{"compound": "La2Rh4Pb3", "space_group": "Cmce", "method": "r²SCAN+rVV10", "conventional cell volume [Å³]": 770.4, "number of formula units Z": 4, "volume per atom [Å³]": 21.40}
{"compound": "RuNiSrGe2", "space_group": "#119", "method": "rMS-RPBEl", "conventional cell volume (Z = 2) [Å³]": 186.2}
{"compound": "Sc2OsAl", "space_group": "P4/mmm", "method": "DFT-r2SCAN", "conventional cell volume [Å³]": 71.68, "number of atoms in the cell": 4}
{"compound": "D022 Pd3Ta", "space_group": "#139", "method": "EAM (force field)", "conventional cell volume (Z = 2) [Å³]": 125.9}